| Compound | Case | Functional | Remark | Result |
|---|---|---|---|---|
| amorphous O-Hf (33.3 at.% Hf, balance O) | substitutional thallium on the hafnium site | HSE06 | this method missed its lab check; a learned potential made the glass; only 2 of 6 sites gave a value | site-to-site standard deviation of the vertical transition level (-1 → 0) relative to the valence band maximum 0.19 eV |
| amorphous SiN (atomic ratio Si:N = 42.9:57.1) | substitutional arsenic on the nitrogen site | HSE06 | this method missed its lab check in oxides; a learned potential made the glass | site-to-site standard deviation of the vertical transition level (+1 → 0) relative to the valence band maximum 0.31 eV |
| amorphous O-Al-Mg (28.6 at.% Al and 14.3 at.% Mg, balance O) | substitutional titanium on the magnesium site | HSE06 | this method missed its lab check; a learned potential made the glass | site-to-site standard deviation of the vertical transition level (+2 → +1) relative to the valence band maximum 0.42 eV; site-to-site standard deviation of the vertical transition level (+1 → +2) relative to the valence band maximum 0.29 eV; site-to-site standard deviation of the vertical transition level (0 → +1) relative to the valence band maximum 0.33 eV |
| amorphous O-Te (33.3 at.% Te, balance O) | lithium in an interstitial position | HSE06 | this method missed its lab check; a learned potential made the glass; only 2 of 6 sites gave a value | site-to-site standard deviation of the vertical transition level (0 → +1) relative to the valence band maximum 0.21 eV |
| amorphous O-La (40 at.% La, balance O) | lithium in an interstitial position | HSE06 | this method missed its lab check; a learned potential made the glass; only 3 of 6 sites gave a value | site-to-site standard deviation of the vertical transition level (0 → +1) relative to the valence band maximum 0.35 eV |
| amorphous O-In-Ga-Zn (14.3 at.% In, 14.3 at.% Ga and 14.3 at.% Zn, balance O) | gold in an interstitial position | HSE06 | this method missed its lab check; a learned potential made the glass | site-to-site standard deviation of the vertical transition level (+2 → +1) relative to the valence band maximum 0.25 eV; site-to-site standard deviation of the vertical transition level (0 → +1) relative to the valence band maximum 0.24 eV; site-to-site standard deviation of the vertical transition level (-1 → 0) relative to the valence band maximum 0.17 eV |
| amorphous O-Si-N (36.4 at.% Si and 18.2 at.% N, balance O) | substitutional tellurium on the silicon site | HSE06 | this method missed its lab check in oxides; a learned potential made the glass; HSE06 spreads holes too much in silica | site-to-site standard deviation of the vertical transition level (+2 → +1) relative to the valence band maximum 0.61 eV; site-to-site standard deviation of the vertical transition level (-1 → 0) relative to the valence band maximum 0.57 eV |
| amorphous Si2N2O | H on O's site | HSE06 | this method missed its lab check in oxides; a learned potential made the glass | site-to-site standard deviation of the vertical transition level (0 → +1) relative to the valence band maximum 0.54 eV; site-to-site standard deviation of the vertical transition level (0 → -1) relative to the valence band maximum 0.58 eV |
| amorphous Ga2O3 | Te on Ga's site | HSE06 | this method missed its lab check; a learned potential made the glass | site-to-site standard deviation of the vertical transition level (+2 → +3) relative to the valence band maximum 0.55 eV; site-to-site standard deviation of the vertical transition level (+2 → +1) relative to the valence band maximum 0.37 eV; site-to-site standard deviation of the vertical transition level (0 → +1) relative to the valence band maximum 0.24 eV |
| amorphous Al2SiO5 | interstitial Ag | HSE06 | this method missed its lab check; a learned potential made the glass; HSE06 spreads holes too much in silica; only 3 of 6 sites gave a value | site-to-site standard deviation of the vertical transition level (+2 → +1) relative to the valence band maximum 0.23 eV |
| amorphous HfAl2O5 | Sn on Al's site | HSE06 | this method missed its lab check; a learned potential made the glass | site-to-site standard deviation of the vertical transition level (+1 → 0) relative to the valence band maximum 0.07 eV; site-to-site standard deviation of the vertical transition level (0 → +1) relative to the valence band maximum 0.26 eV; site-to-site standard deviation of the vertical transition level (0 → -1) relative to the valence band maximum 0.15 eV; site-to-site standard deviation of the vertical transition level (-1 → 0) relative to the valence band maximum 0.42 eV |
| amorphous O-Si (33.3 at.% Si, balance O) | nickel in an interstitial position | HSE06 | this method missed its lab check; a learned potential made the glass; HSE06 spreads holes too much in silica | site-to-site standard deviation of the vertical transition level (+2 → +1) relative to the valence band maximum 0.50 eV; site-to-site standard deviation of the vertical transition level (+1 → +2) relative to the valence band maximum 0.25 eV; site-to-site standard deviation of the vertical transition level (0 → +1) relative to the valence band maximum 0.69 eV |